DFT results

According to DFT (PBEsol), P substituting for N in Li2UN2 [P-3m1] (1 in 18) has a lattice parameter a of 3.473 Å, a lattice parameter c of 5.570 Å, an avg. dopant–NN distance (7 neighbors) of 2.421 Å and a volume change per atom of 3.047 %.